## ZnCu2 (Cmcm, #63)
r2SCAN results
shear modulus: 48.5 GPa
Young's modulus: 131 GPa
Poisson ratio: 0.35
density: 8.83 g/cm³
hydrostatic bulk modulus: 144 GPa
universal anisotropy index: 0.49
experiment: ZnCu2 (phase not stated): Young's modulus = 99.665 GPa (transverse vibrations)